Computed values

| formula | theory | shortest nearest-neighbour distance across the interface [angstrom] | interface dipole [eV] |
|---|---|---|---|
| TbMg(110) [Pm-3m]/BeSe(110) [F-43m] stack | r²SCAN+rVV10 | 2.80 | -0.180 |